* ZrHfSi2 (Pmn21): PET-MAD-S 1.6 (machine-learned potential) volume of the conventional unit cell (8 atoms) 138.5 Å³, volume per atom 17.31 Å³
* GaAl₂P₃ (Immm): LDA unit cell volume (12 atoms) 191.0 Å³
* KAg₂AlF₆ (R-3): r²SCAN cell volume (hexagonal axes) 429.6 Å³, number of formula units Z 3
* Ni₄CuAl₃ (P4/mmm): PET-OMat-S (machine-learned potential) unit-cell volume 94.30 Å³, number of formula units Z 1, volume per atom 11.79 Å³
* PtCuAl (F-43m): GGA-PBE unit-cell volume (12 atoms) 192.5 Å³
* LiCrSnS4 (Imma): r²SCAN unit cell volume 553.6 Å³, number of formula units Z 4
* MgAgGaTe₃ (Cm): GGA-PBEsol unit cell volume (Z = 2) 373.1 Å³
* Ba₂MgS₃ (P-3m1): GGA-PBEsol volume of the conventional unit cell (Z = 1) 158.3 Å³, volume per atom 26.39 Å³
* CsS (P-62m): r²SCAN cell volume 483.3 Å³, number of atoms in the cell 12
* K₃Nb₂AsSe₁₁ (Cc): MS2 unit cell volume 1945 Å³, number of formula units Z 4
* yttrium sesquiselenide (P-3m1): HSE12 volume of the unit cell 134.1 Å³, number of formula units Z 1
* Ag₂CdO₄ (I4₁/a): GGA-PBEsol cell volume 342.4 Å³, number of formula units Z 4